DFT results

Sr$_{3}$HfTi$_{2}$O$_{9}$ (P4/mmm) by SevenNet-0 (machine-learned potential) -> volume of the conventional unit cell 194.4 Å³, number of formula units Z 1
Pb$_{4}$HgSeTe$_{4}$ (R3m) by revTPSS -> unit cell volume (hexagonal axes, Z = 3) 953.5 Å³